Calculations on BeZnSe2 (beryllium zinc selenide) (R3m) with GGA-PBEsol yield a lowest zone-centre optic mode frequency (negative when imaginary) of 72.22 1/cm, a κ_l,avg (300 K) of 22.61 W m-1 K-1, a κ_lat ⊥ c at 300 K of 24.40 W m-1 K-1, a κ_L,c(300 K) of 19.01 W m-1 K-1 and an orientation-averaged phonon thermal conductivity at 300 K for isotopically pure material of 25.00 W m-1 K-1.
Calculations on Rh5Ir4B (P-6m2) with r²SCAN yield a calculated density of 16.25 g/cc, an energy relative to the most stable decomposition products of 42 meV/atom, a cohesive energy (E_coh) of 6.26 eV/atom and a total DOS at the Fermi energy of 1.09 per eV per atom.
With r²SCAN, we obtain for Fe2Ni3 (R-3m) (remark: doubtful: it includes the strain energy of another functional's geometry) a ΔH_f of 0.0 eV/atom.
Calculations on LiMgNiTeO6 (P1) with r2SCAN+U yield a calculated E_gap of 0.8 eV.
Calculations on cubic CsPbCl3 (Pm-3m) with r2SCAN+rVV10 yield a net magnetization of 0.0 μ_B/atom.
With GGA-PBE, we obtain for LaCo2Pt3 intermetallic (P6/mmm) a calculated density of 13.47 g/cc, an energy relative to the most stable decomposition products of 131 meV/atom, a cohesive energy (E_coh) of 5.64 eV/atom and a total DOS at the Fermi energy of 1.43 per eV per atom.
With r²SCAN, we obtain for ZnSi3C2N2 (P-4m2) a calculated density of 4.08 g/cc, an energy relative to the most stable decomposition products of 104 meV/atom and a cohesive energy (E_coh) of 5.61 eV/atom.
Calculations on NbMo2Pt intermetallic (P42/mmc) with PET-MAD-S 1.6 (machine-learned potential) yield a B_0 of 207 GPa.